{"compound": "Ca28Ga11", "space_group": "No. 44", "method": "r2SCAN", "minimum Ca–Ga interatomic distance [Å]": 3.02}
{"compound": "GaIn2Mg6", "space_group": "No. 71", "method": "MACE-MPA-0 (machine-learned potential)", "Hill shear modulus [GPa]": 12.71, "Young's modulus (Voigt–Reuss–Hill average) [GPa]": 34.28, "maximum zone-centre phonon frequency ω_max of the modelled cell [1/cm]": 218.7, "energy of mixing ΔE_mix (reference states: Mg8Ga and In8Ga, both in space group I4/mmm) [meV atom⁻¹]": -57.69, "Poisson's ratio from the Hill-averaged bulk and shear moduli": 0.348, "polycrystalline longitudinal elastic wave velocity vl [km/s]": 3.865}
{"compound": "MnSnZr", "space_group": "No. 194", "method": "r2SCAN", "reflectivity (450 nm) [%]": 47, "reflectivity (550 nm) [%]": 46, "reflectivity (633 nm) [%]": 49, "reflectivity (650 nm) [%]": 49}
{"compound": "GaAl2P3", "space_group": "Cc", "system": "electrons", "method": "HSE06+SOC", "Seebeck coefficient (1e+18 cm⁻³ doping, 600 K) [μV/K]": -562, "Seebeck coefficient (1e+19 cm⁻³ doping, 600 K) [μV/K]": -366, "Seebeck coefficient (1e+20 cm⁻³ doping, 600 K) [μV/K]": -180, "Seebeck coefficient (1e+21 cm⁻³ doping, 600 K) [μV/K]": -60}